DFT results

Crystal; Symmetry; System; Method; Result
KNbSe4Tl2; I-42m; -; PBEsol; "elastic stiffness coefficient c13 9.17 GPa; elastic stiffness coefficient c33 32.54 GPa; elastic stiffness coefficient c44 2.03 GPa; Poisson's ratio (Hill) 0.388"
MoN2Zr; P-6m2; -; PBEsol; "elastic stiffness coefficient c13 232.4 GPa; elastic stiffness coefficient c33 432.8 GPa; elastic stiffness coefficient c44 147.7 GPa; Poisson's ratio (Hill) 0.305; vL (polycrystal) 7.633 km s⁻¹; transverse acoustic velocity vT in polycrystalline form 4.041 km s⁻¹"
Cu4RuTi3; P4/mmm; -; PBEsol; "elastic stiffness coefficient c13 122.4 GPa; elastic stiffness coefficient c33 286.5 GPa; elastic stiffness coefficient c44 78.92 GPa; maximum site-projected spin moment 0.185 μ_B; Poisson's ratio (Hill) 0.311; vL (polycrystal) 5.973 km s⁻¹"
CaCo3NbTa; I4/mmm; -; PBEsol; "elastic stiffness coefficient c13 80.12 GPa; elastic stiffness coefficient c33 203.6 GPa; elastic stiffness coefficient c44 37.97 GPa; maximum site-projected spin moment 1.113 μ_B; Poisson's ratio (Hill) 0.335; vL (polycrystal) 4.713 km s⁻¹"
Be4Cd2S5Se; R3m; -; PBEsol; "elastic stiffness coefficient c13 45.89 GPa; elastic stiffness coefficient c33 181.4 GPa; elastic stiffness coefficient c44 30.67 GPa; Poisson's ratio (Hill) 0.291; vL (polycrystal) 5.657 km s⁻¹; transverse acoustic velocity vT in polycrystalline form 3.070 km s⁻¹"
NbRuSi; P-6m2; -; PBEsol; "elastic stiffness coefficient c13 113.5 GPa; elastic stiffness coefficient c33 399.1 GPa; elastic stiffness coefficient c44 77.20 GPa; Poisson's ratio (Hill) 0.326; vL (polycrystal) 6.583 km s⁻¹; transverse acoustic velocity vT in polycrystalline form 3.345 km s⁻¹"
Ba2Ag2SeTeF2; P4mm; -; PBEsol; "elastic stiffness coefficient c13 41.77 GPa; elastic stiffness coefficient c33 57.24 GPa; elastic stiffness coefficient c44 27.43 GPa; Poisson's ratio (Hill) 0.309; vL (polycrystal) 3.498 km s⁻¹; transverse acoustic velocity vT in polycrystalline form 1.839 km s⁻¹"
K2TeBr4I2; I4/m; -; HISS; "elastic stiffness coefficient c13 7.54 GPa; elastic stiffness coefficient c33 19.00 GPa; elastic stiffness coefficient c44 5.90 GPa; Poisson's ratio (Hill) 0.275; vL (polycrystal) 1.948 km s⁻¹; transverse acoustic velocity vT in polycrystalline form 1.085 km s⁻¹"
CrO2Sb2Se3; I4/mmm; -; PBEsol; "elastic stiffness coefficient c13 44.02 GPa; elastic stiffness coefficient c33 151.7 GPa; elastic stiffness coefficient c44 26.76 GPa; maximum site-projected spin moment 2.827 μ_B; Poisson's ratio (Hill) 0.310; vL (polycrystal) 4.527 km s⁻¹"
GaPdRh2; I4/mmm; -; PBEsol; "elastic stiffness coefficient c13 202.2 GPa; elastic stiffness coefficient c33 280.4 GPa; elastic stiffness coefficient c44 119.6 GPa; unscreened plasma energy averaged over polarisation directions 4.178 eV; ab-plane unscreened plasma frequency 4.316 eV; Drude plasma energy ħω_p along the c axis 3.885 eV"
Fe2NiO6Ti; R3; -; PBEsol; "elastic stiffness coefficient c13 168.0 GPa; elastic stiffness coefficient c33 318.5 GPa; elastic stiffness coefficient c44 70.65 GPa; maximum site-projected spin moment 3.486 μ_B; Poisson's ratio (Hill) 0.343; vL (polycrystal) 7.589 km s⁻¹"
Ga5In3P8; P3m1; -; PBEsol; "elastic stiffness coefficient c13 37.20 GPa; elastic stiffness coefficient c33 167.4 GPa; elastic stiffness coefficient c44 33.71 GPa; Poisson's ratio (Hill) 0.267; empirically estimated Vickers hardness 6.293 GPa; vL (polycrystal) 5.442 km s⁻¹"
Sn2SrTe3; P-3m1; -; PBEsol; "elastic stiffness coefficient c13 33.75 GPa; elastic stiffness coefficient c33 64.84 GPa; elastic stiffness coefficient c44 40.98 GPa; Poisson's ratio (Hill) 0.254; vL (polycrystal) 3.588 km s⁻¹; transverse acoustic velocity vT in polycrystalline form 2.061 km s⁻¹"
NbMoGa6; P4/mmm; on the lattice of NbMoAl6; PBEsol; "elastic stiffness coefficient c13 75.71 GPa; elastic stiffness coefficient c33 264.9 GPa; elastic stiffness coefficient c44 79.45 GPa; maximum site-projected spin moment 0.480 μ_B; Poisson's ratio (Hill) 0.278; vL (polycrystal) 5.276 km s⁻¹"
CaScSe2; R-3m; -; PBEsol; "elastic stiffness coefficient c13 48.49 GPa; elastic stiffness coefficient c33 113.6 GPa; elastic stiffness coefficient c44 59.98 GPa; unscreened plasma energy averaged over polarisation directions 4.135 eV; ab-plane unscreened plasma frequency 4.456 eV; Drude plasma energy ħω_p along the c axis 3.402 eV"
Cd4HgS5; I-4m2; -; PBEsol; "elastic stiffness coefficient c13 54.80 GPa; elastic stiffness coefficient c33 73.23 GPa; elastic stiffness coefficient c44 25.78 GPa; Poisson's ratio (Hill) 0.371; vL (polycrystal) 3.942 km s⁻¹; transverse acoustic velocity vT in polycrystalline form 1.786 km s⁻¹"
ScCd2; P6/mmm; -; r2SCAN; "elastic stiffness coefficient c13 37.31 GPa; elastic stiffness coefficient c33 102.6 GPa; elastic stiffness coefficient c44 31.79 GPa; Poisson's ratio (Hill) 0.264; vL (polycrystal) 4.196 km s⁻¹; transverse acoustic velocity vT in polycrystalline form 2.375 km s⁻¹"
MoS2; R-3m; -; HSE06+D3(BJ); "elastic stiffness coefficient c13 23.46 GPa; elastic stiffness coefficient c33 91.64 GPa; elastic stiffness coefficient c44 38.34 GPa; Poisson's ratio (Hill) 0.140"
Rh2W; I4/mmm; -; HSE06; "elastic stiffness coefficient c13 195.7 GPa; elastic stiffness coefficient c33 486.3 GPa; elastic stiffness coefficient c44 169.8 GPa; Poisson's ratio (Hill) 0.289; vL (polycrystal) 5.690 km s⁻¹; transverse acoustic velocity vT in polycrystalline form 3.101 km s⁻¹"
Co4Ge3Nb; I4/mmm; -; PBEsol; "elastic stiffness coefficient c13 179.4 GPa; elastic stiffness coefficient c33 273.4 GPa; elastic stiffness coefficient c44 37.62 GPa; maximum site-projected spin moment 0.586 μ_B; Poisson's ratio (Hill) 0.392; vL (polycrystal) 5.379 km s⁻¹"
AuTa; P4/mmm; -; r2SCAN; "elastic stiffness coefficient c13 169.9 GPa; elastic stiffness coefficient c33 305.8 GPa; elastic stiffness coefficient c44 121.4 GPa; Poisson's ratio (Hill) 0.332; vL (polycrystal) 4.189 km s⁻¹; transverse acoustic velocity vT in polycrystalline form 2.101 km s⁻¹"
AlCu2InS4; I-42m; -; PBEsol; "elastic stiffness coefficient c13 69.81 GPa; elastic stiffness coefficient c33 107.6 GPa; elastic stiffness coefficient c44 41.18 GPa; Poisson's ratio (Hill) 0.337; vL (polycrystal) 5.409 km s⁻¹; transverse acoustic velocity vT in polycrystalline form 2.682 km s⁻¹"
Al3As2P; P3m1; -; PBEsol; "elastic stiffness coefficient c13 41.00 GPa; elastic stiffness coefficient c33 148.6 GPa; elastic stiffness coefficient c44 36.35 GPa; Poisson's ratio (Hill) 0.272; empirically estimated Vickers hardness 6.237 GPa; vL (polycrystal) 6.348 km s⁻¹"